Calculated properties

[DFT-r2SCAN] Ca2PBr in R-3m: formation energy per atom = -1.8 eV/atom
[DFT-r2SCAN] orthorhombic NiZr₃O in Cmcm, no. 63: formation energy per atom = -1.4 eV/atom
[DFT-r2SCAN] trigonal Ta₃C₂S₂ in P3̄m1, no. 164: formation energy per atom = -0.9 eV/atom
[DFT-r2SCAN] tetragonal Mg₂SSe in P4/mmm, no. 123: formation energy per atom = -1.6 eV/atom
[DFT-HSE06] SrSO4 in I-42m: formation energy per atom = -2.3 eV/atom [observed: SrSO4 (Pnma): formation enthalpy -1444.7 kJ/mol (298 K)]
[r2SCAN+rVV10] orthorhombic PtY₂As in Cmcm, no. 63: formation energy per atom = -1.5 eV/atom
[DFT-r2SCAN] orthorhombic Sc₂MgF₈ in Amm2, no. 38: formation energy per atom = -4.1 eV/atom
[r2SCAN+rVV10] monoclinic Ir₂PbSe₄ in C2/m, no. 12: formation energy per atom = -0.3 eV/atom
[DFT-HSE06] BaCuAs in P63/mmc: formation energy per atom = -0.9 eV/atom
[r2SCAN+rVV10] orthorhombic AlCuNa₂Sb₂ in Ibam, no. 72: formation energy per atom = -0.4 eV/atom
[r2SCAN+rVV10] GaTaO4 in C2/m: formation energy per atom = -2.7 eV/atom
[r2SCAN+rVV10] rhombohedral CdLi₄Sb₂ in R3m, no. 160: formation energy per atom = -0.6 eV/atom